Calculated properties

ZrIr2 in I4_1/amd by r²SCAN => distance to the convex hull 0.0 meV per atom, crystal binding energy relative to isolated atoms 7.51 eV per atom, N(E_F) 0.52 per eV per atom, band value of the electronic specific heat coefficient 3.69 mJ/(mol K²), calculated density 16.26 g/cm3, E_form (SOC) -0.848 eV per atom
BaSrSn6 in P-6m2 by r²SCAN => distance to the convex hull 56 meV per atom, crystal binding energy relative to isolated atoms 3.36 eV per atom, N(E_F) 0.37 per eV per atom, band value of the electronic specific heat coefficient 7.04 mJ/(mol K²), calculated density 6.26 g/cm3, E_form (SOC) -0.432 eV per atom
BaSrTe2 in R-3m by r²SCAN+rVV10 => constant-volume heat capacity at 50 K 59.2 J/(mol K), constant-volume heat capacity at 100 K 86.4 J/(mol K), constant-volume heat capacity at 200 K 96.0 J/(mol K), constant-volume heat capacity at 298 K 98.0 J/(mol K), constant-volume heat capacity at 600 K 99.2 J/(mol K), constant-volume heat capacity at 1000 K 99.6 J/(mol K)
amorphous Ti62Bi17Te21 oxide by r²SCAN+rVV10 (remark: a learned potential made the glass) => S_vib at T = 300 K 2.48 k_B per atom, vibrational zero-point energy 68.0 meV per atom
low-temperature GeS2 in Fdd2 by r²SCAN+rVV10 => constant-volume heat capacity at 50 K 19.2 J/(mol K), constant-volume heat capacity at 100 K 36.6 J/(mol K), constant-volume heat capacity at 200 K 57.0 J/(mol K), constant-volume heat capacity at 298 K 65.4 J/(mol K), constant-volume heat capacity at 600 K 72.3 J/(mol K), constant-volume heat capacity at 1000 K 73.8 J/(mol K); vs expt.: GeS2 (phase not stated): heat capacity 15.702 cal/(mol K) (298 K)
Ta4Rh5 in I4/mmm by r²SCAN => distance to the convex hull 24 meV per atom, crystal binding energy relative to isolated atoms 7.10 eV per atom, N(E_F) 0.79 per eV per atom, band value of the electronic specific heat coefficient 16.74 mJ/(mol K²), calculated density 14.75 g/cm3, E_form (SOC) -0.544 eV per atom
BaMg9Rh2 in I4_1/amd by r²SCAN => distance to the convex hull 14 meV per atom, crystal binding energy relative to isolated atoms 2.61 eV per atom, N(E_F) 0.50 per eV per atom, band value of the electronic specific heat coefficient 14.2 mJ/(mol K²), calculated density 3.49 g/cm3
CoNi2Sn in P4/mmm by PBEsol+DMFT => electronic specific heat coefficient 36.524 mJ/(mol K²)
Cu4Au3Zn4 in Immm by r²SCAN => distance to the convex hull 72 meV per atom, crystal binding energy relative to isolated atoms 2.97 eV per atom, N(E_F) 0.24 per eV per atom, band value of the electronic specific heat coefficient 6.3 mJ/(mol K²), calculated density 11.96 g/cm3, E_form (SOC) -0.094 eV per atom
La2InSn9 in P4/mmm by r²SCAN => distance to the convex hull 92 meV per atom, crystal binding energy relative to isolated atoms 3.60 eV per atom, N(E_F) 0.44 per eV per atom, band value of the electronic specific heat coefficient 12.4 mJ/(mol K²), calculated density 7.34 g/cm3, E_form (SOC) -0.295 eV per atom
Zr4InGeN2 in P-6m2 by r²SCAN => distance to the convex hull 98 meV per atom, crystal binding energy relative to isolated atoms 6.08 eV per atom, N(E_F) 0.41 per eV per atom, band value of the electronic specific heat coefficient 7.68 mJ/(mol K²), calculated density 7.22 g/cm3
BaGeV2O8 in P-3 by r²SCAN => constant-volume heat capacity at 50 K 42 J/(mol K), constant-volume heat capacity at 100 K 98 J/(mol K), constant-volume heat capacity at 200 K 175 J/(mol K), constant-volume heat capacity at 298 K 217 J/(mol K), constant-volume heat capacity at 600 K 270 J/(mol K), constant-volume heat capacity at 1000 K 288 J/(mol K)
Ca5Al2 in R-3m by r²SCAN => distance to the convex hull 26 meV per atom, crystal binding energy relative to isolated atoms 2.68 eV per atom, N(E_F) 0.27 per eV per atom, band value of the electronic specific heat coefficient 4.48 mJ/(mol K²), calculated density 1.88 g/cm3
LaCu3O4 in Pm-3n by r²SCAN => constant-volume heat capacity at 50 K 32.0 J/(mol K), constant-volume heat capacity at 100 K 84.8 J/(mol K), constant-volume heat capacity at 200 K 147.2 J/(mol K), constant-volume heat capacity at 298 K 172.0 J/(mol K), constant-volume heat capacity at 600 K 192.0 J/(mol K), constant-volume heat capacity at 1000 K 196.8 J/(mol K)
La2NiAl7Ge4 in P-42_1m by r²SCAN => distance to the convex hull 12 meV per atom, crystal binding energy relative to isolated atoms 4.31 eV per atom, N(E_F) 0.23 per eV per atom, band value of the electronic specific heat coefficient 7.6 mJ/(mol K²), calculated density 4.94 g/cm3
TaNbBeB in Amm2 by r²SCAN => distance to the convex hull 0.0 meV per atom, crystal binding energy relative to isolated atoms 6.70 eV per atom, N(E_F) 0.36 per eV per atom, band value of the electronic specific heat coefficient 3.44 mJ/(mol K²), calculated density 10.06 g/cm3, E_form (SOC) -0.606 eV per atom